According to PET-OMat-S (machine-learned potential), GeSb2Te4 (space group R-3m) has a conventional cell volume (hexagonal axes) of 629.9 Å³, a number of formula units Z of 3 and a volume per atom of 29.99 Å³.

According to r2SCAN+rVV10, YBiCoS5 (space group Pmn21) has a conventional cell volume (Z = 4) of 622.7 Å³.

According to r2SCAN+rVV10, BiO5Y2 (space group Immm) has a cell volume (16 atoms) of 237.4 Å³.

At the r2SCAN level, KIrPbH6 (space group F-43m) shows a cell volume V of 456.1 Å³ and a number of formula units Z of 4.

According to rev-vdW-DF2, As2GeZn (space group Pm) has a unit cell volume of 275.9 Å³ and a number of atoms in the cell of 12.

According to r2SCAN+D3(BJ), Ba2F2OSe2V2 (space group I4/mmm) (remark: not the ground state) has a conventional cell volume (Z = 2) of 343.0 Å³.

At the vdW-DF-cx level, SnTe3 (space group Cmcm) (remark: doubtful: it relaxed to a cell whose proportions differ from the given one's by over 8%) shows a cell volume V (16 atoms) of 492.4 Å³ and a volume per atom of 30.77 Å³.

According to PBEsol, BiLa2NiO6 (space group P4/mmm) has a unit cell volume of 136.7 Å³ and a number of formula units Z of 1.

According to r2SCANh, GeSc2Te4 (space group R-3m) has a cell volume V (hexagonal axes, Z = 3) of 630.0 Å³.

According to LAK, AuSb (space group Fm-3m) has a volume of the unit cell of 200.6 Å³, a number of formula units Z of 4 and a volume per atom of 25.08 Å³.

At the r2SCAN level, Sr6InRu2O12 (space group C2/m) shows a conventional cell volume of 602.7 Å³ and a number of atoms in the cell of 42.

At the r2SCAN+U level, BeMo2O4 (space group Fd-3m) shows a volume of the conventional unit cell (56 atoms) of 604.8 Å³.

According to PET-MAD-S 1.6 (machine-learned potential), Hg5S3Se2 (space group R3m) has a volume of the unit cell (hexagonal axes) of 826.8 Å³ and a number of formula units Z of 3.

At the r2SCAN level, zincblende CdTe (space group F-43m) shows a unit-cell volume of 281.5 Å³, a number of formula units Z of 4 and a volume per atom of 35.19 Å³.

According to r2SCAN, CaBePN3 (space group Cc) has a cell volume of 241.9 Å³ and a number of formula units Z of 4.

According to r2SCAN, HfSiTe (space group P4/nmm) has a unit-cell volume of 138.0 Å³, a number of formula units Z of 2 and a volume per atom of 23.00 Å³.

At the r2SCAN level, OsPt3Sc2Zr2 (space group Pn-3m) shows a volume of the unit cell of 286.2 Å³ and a number of atoms in the cell of 16.

According to r2SCAN, Pd6SbTe2 (space group I4mm) has a conventional cell volume (Z = 2) of 345.2 Å³.

According to r2SCAN, CaGeMg (space group P4/nmm) has a unit-cell volume of 141.5 Å³ and a number of formula units Z of 2.

At the SevenNet-0 (machine-learned potential) level, Ni3PO7 (space group R3m) (remark: not the ground state) shows a cell volume (hexagonal axes) of 373.2 Å³ and a number of atoms in the cell of 33.

At the r2SCAN level, YCo5P3 (space group Cmcm) shows a unit cell volume of 452.5 Å³ and a number of formula units Z of 4.

According to r2SCAN, CoMn (space group Pm-3m) has a unit cell volume (Z = 1) of 22.93 Å³.

According to r2SCAN+D3(BJ), HfSe8W2 (space group P-3m1) has a unit cell volume (Z = 1) of 315.1 Å³ and a volume per atom of 28.64 Å³.

According to r2SCAN, C5N3Re16 (space group P-6m2) has a unit-cell volume of 275.3 Å³ and a number of atoms in the cell of 24.

At the PBEsol level, Ga4B2P4SbAs (space group C222) shows a unit cell volume (Z = 2) of 443.6 Å³.

At the LDA level, MgGeP2 (space group I-42d) shows a conventional cell volume (16 atoms) of 343.7 Å³.

At the PBEsol level, MnNiSb (space group I-4m2) (remark: not the ground state) shows a conventional cell volume (6 atoms) of 99.34 Å³.

At the r2SCAN level, MoFeCoPb (space group F-43m) shows a unit cell volume of 235.4 Å³ and a number of formula units Z of 4.

According to r2SCAN, AcN (space group P6_3mc) has a volume of the conventional unit cell (4 atoms) of 99.82 Å³.

At the TM level, YSi2NbO8 (space group I-4m2) shows a cell volume of 266.9 Å³ and a number of formula units Z of 2.

According to r2SCAN, LiS2Y (space group R3m) has a volume of the unit cell (hexagonal axes) of 256.7 Å³, a number of atoms in the cell of 12 and a volume per atom of 21.39 Å³.

At the PBEsol level, Ag2Li2SeTe (space group P4mm) shows a volume of the conventional unit cell of 118.2 Å³ and a number of atoms in the cell of 6.